Calculated properties

formula  symmetry  case  theory  remark  result
hexagonal vanadium diselenide (VSe2)  P-6m2, No. 187  two-dimensional crystal, thickness of 3 layers  rVV10  -  near-Fermi-level density of states (DOS, window half-width ≈ 0.2 eV) 0.299 states/eV per atom; spin polarization near EF -63.57 %; largest local magnetic moment (spin contribution) 0.961 μB
hexagonal ZrScGa4 intermetallic  P6/mmm, No. 191  -  r²SCAN+SOC  -  near-Fermi-level density of states (DOS, window half-width ≈ 0.2 eV) 0.269 states/eV per atom
hexagonal Mg4Pd2GaAl intermetallic  P-6m2, No. 187  (11-20) face, d_slab = 4.4 Å  DFT-HSE06  doubtful  near-Fermi-level density of states (DOS, window half-width ≈ 0.2 eV) 0.623 states/eV per atom
Fe2P-type palladium silicide  -  biaxial ε∥ = +2%, (10-10) plane  DFT-PBEsol  -  near-Fermi-level density of states (DOS, window half-width ≈ 0.2 eV) 0.213 states/eV per atom; strain-induced change in total energy 5.508 meV atom⁻¹; average in-plane stress (σxx + σyy)/2 (tensile > 0) 2.966 GPa
tetragonal As2La2O2TiZn  P-4m2, No. 115  -  DFT-HSE06  -  near-Fermi-level density of states (DOS, window half-width ≈ 0.2 eV) 0.348 states/eV per atom
Bi2FeScO6  P4/mmm  -  DFT (LDA)  doubtful  near-Fermi-level density of states (DOS, window half-width ≈ 0.2 eV) 0.517 states/eV per atom; largest local magnetic moment (spin contribution) 1.764 μB
monoclinic BIn2NP2  Cm, No. 8  [001] axis strained uniaxially by -1.5%  revTPSS  -  near-Fermi-level density of states (DOS, window half-width ≈ 0.2 eV) 0.042 states/eV per atom
WP2  Cmc21  +1% biaxial strain in the (001) plane  DFT-HSE06  -  near-Fermi-level density of states (DOS, window half-width ≈ 0.2 eV) 0.148 states/eV per atom; strain-induced change in total energy 3.995 meV atom⁻¹; average in-plane stress (σxx + σyy)/2 (tensile > 0) 4.365 GPa